According to r²SCAN, orthorhombic LaSi in Cmcm has a calculated density of 5.37 g cm⁻³, an energy above the convex hull of competing phases of -33 meV/atom, a cohesive energy of 5.11 eV per atom and a DOS(E$_F$) of 0.70 per eV per atom. In the lab, LaSi (Pnma) shows a density of 5.43 g/cm³ (X-ray). According to r²SCAN, L12 MnZn$_3$ in Pm$\bar{3}$m has a calculated density of 7.54 g cm⁻³, an energy above the convex hull of competing phases of -20 meV/atom, a cohesive energy of 2.01 eV per atom and a DOS(E$_F$) of 0.37 per eV per atom. At the r2SCAN+rVV10 level, amorphous Ba31Ti10Te59 oxide (remark: a learned potential made the glass) shows a mass density (ρ) of 5.229 g cm⁻³, a Young modulus of 36.524 GPa, an average cation CN of 5.170, an average nearest-neighbor bond length of 2.340 Å and an energy of formation of -1.950 eV per atom. According to r2SCAN+rVV10, glassy La$_{42.4}$O$_{45.5}$N$_{12.1}$ (remark: a learned potential made the glass) has a mass density (ρ) of 6.03 g cm⁻³. At the r²SCAN level, tetragonal LaFe$_4$Si$_2$ in I4/mcm shows a calculated density of 6.62 g cm⁻³, an energy above the convex hull of competing phases of 123 meV/atom, a cohesive energy of 4.83 eV per atom and a DOS(E$_F$) of 0.60 per eV per atom. At the r²SCAN level, trigonal Ni$_2$C in P$\bar{3}$m1 shows a calculated density of 7.19 g cm⁻³, an energy above the convex hull of competing phases of 28 meV/atom, a cohesive energy of 5.61 eV per atom and a DOS(E$_F$) of 0.76 per eV per atom. According to r2SCAN+rVV10, alpha-CoSn$_3$ (no spin) has a calculated density of 8.49 g cm⁻³, a cohesive energy of 3.80 eV per atom and a DOS(E$_F$) of 0.371 per eV per atom. At the r2SCAN+rVV10 level, RbBaTiNbO6 in P4mm shows a calculated density of 5.78 g cm⁻³, an energy above the convex hull of competing phases of 26 meV/atom and a cohesive energy of 6.29 eV per atom. According to r2SCAN+rVV10, glassy Ga/Hf-doped In$_2$O$_3$ (13 cation % Ga and 9 cation % Hf) (remark: a learned potential made the glass) has a mass density (ρ) of 6.97 g cm⁻³. At the r²SCAN level, A15 V$_3$As shows a calculated density of 7.22 g cm⁻³ and a DOS(E$_F$) of 0.41 per eV per atom. At the r²SCAN level, cubic Hf$_3$TaFe$_4$Sn$_4$ in P$\bar{4}$3m shows a calculated density of 10.02 g cm⁻³, an energy above the convex hull of competing phases of 121 meV/atom, a cohesive energy of 5.00 eV per atom and a DOS(E$_F$) of 0.30 per eV per atom. According to r2SCAN+rVV10, a-Si-B-O-N (cation ratio Si:B = 89:11, N/(N+O) = 0.62) (remark: a learned potential made the glass) has a mass density (ρ) of 2.817 g cm⁻³, a Young modulus of 188.298 GPa, an average cation CN of 3.932, an average nearest-neighbor bond length of 1.685 Å and an energy of formation of -1.657 eV per atom.